Task: estimate the DFT-r2SCAN result for Cr2CoP3 [Pm].
Answer: number of 3d electrons per chromium atom in filled states 5.3, DOS-weighted average of E − E$_F$ over occupied Cr 3d states -2.50 eV, number of 3d electrons per cobalt atom in filled states 7.9, DOS-weighted average of E − E$_F$ over occupied Co 3d states -2.39 eV, number of 3p electrons per phosphorus atom in filled states 3.6 and DOS-weighted average of E − E$_F$ over occupied P 3p states -4.69 eV

Task: estimate the r2SCAN+U result for Mg$_6$NiCoO$_8$ [P4/mmm].
Answer: net magnetization 0.00 μ_B/atom

Q: What does r2SCAN+rVV10 give for amorphous Zr53Ta40Lu7 oxide (remark: a learned potential made the glass; this method failed its lab check; its conductivities tend to be low)?
A: The Allen-Feldman thermal conductivity at 600 K is 0.983 W/m-K.

Q: What does DFT-PBEsol give for Cd$_2$Al$_2$SiGeN$_6$ [P1]?
A: The m$_e$* is 0.27 m0.

Task: estimate the DFT-r2SCAN result for Sr3Ir2H12 [P-3m1].
Answer: bulk modulus divided by modulus of rigidity 2.33, longitudinal speed of sound 3.54 km s⁻¹, S-wave velocity V$_S$ 1.85 km s⁻¹, average sound velocity 2.07 km s⁻¹, Debye temperature 272 K and minimum lattice thermal conductivity 0.78 W/m-K

Q: What does PBEsol+SOC give for WN (tungsten mononitride) [Pm$\bar{3}$m]?
A: The superconducting gap Δ is 0.33 meV, the relative width of the superconducting gap distribution is 74 %, the λ$_L$ is 44 nm, the superconducting coherence length is 270 nm, the electronic specific heat coefficient γ including electron-phonon enhancement is 2.3 mJ/(K² mol of formula units) and the N(E$_F$) for both spins is 0.32 per eV per atom.

Task: estimate the DFT-r2SCAN result for IrPtZn4Si2 [P-6m2].
Answer: PDOS(E$_F$) of iridium 5d orbitals per eV per atom of Ir 0.18, PDOS(E$_F$) of platinum 5d orbitals per eV per atom of Pt 0.11, PDOS(E$_F$) of zinc 3d orbitals per eV per atom of Zn 0.005 and PDOS(E$_F$) of silicon 3p orbitals per eV per atom of Si 0.22

Task: estimate the DFT-r2SCAN result for Gd$_2$AlO$_3$N [I4mm].
Answer: formation energy from the elements -3.06 eV per atom

Q: What does DFT-r2SCAN give for RbSrNb$_2$O$_6$ [P4/mmm]?
A: The volume is 13.1 Å^3/atom.

Task: estimate the DFT-r2SCAN result for L21 GdAg$_2$In.
Answer: formation energy from the elements -0.38 eV per atom

Q: What does DFT-r2SCAN give for ScMgCu$_{10}$ [Pmmm]?
A: The intensity reflection coefficient at 450 nm is 59 %, the intensity reflection coefficient at 550 nm is 64 %, the intensity reflection coefficient at 633 nm is 67 % and the intensity reflection coefficient at 650 nm is 67 %.

Q: What does DFT-HSE06 give for Ta$_2$W$_2$Mo [C2/m]?
A: The theoretical bandgap energy is 0.00 eV.